Simulation summary

| Compound | Space group | Theory | Remark | Electronic thermal conductivity by Wiedemann Franz at 300 K [W/(m K)] | Bulk over shear modulus | Longitudinal sound speed [km/s] | Transverse sound speed [km/s] | Mean sound speed [km/s] | Debye temperature [K] | Minimum lattice thermal conductivity [W/(m K)] |
|---|---|---|---|---|---|---|---|---|---|---|
| Ag6InAl | #123 | r²SCAN | metallic, and in good metals electrons carry most of the heat | 120 | 4.22 | 3.74 | 1.59 | 1.80 | 206 | 0.57 |
| Cu3Al | I4/mmm | r²SCAN | metallic, and in good metals electrons carry most of the heat | 160 | 3.71 | 5.24 | 2.34 | 2.64 | 342 | 1.0 |